First-principles data

* orthorhombic Mg1 O3 Sn2 in Pnma: DFT-r2SCAN vibrational entropy (50 K) 13.8 J/(mol K), vibrational entropy (100 K) 42.0 J/(mol K), vibrational entropy (200 K) 97.2 J/(mol K), vibrational entropy (298 K) 142.2 J/(mol K), vibrational entropy (600 K) 236.4 J/(mol K), vibrational entropy (1000 K) 310.2 J/(mol K)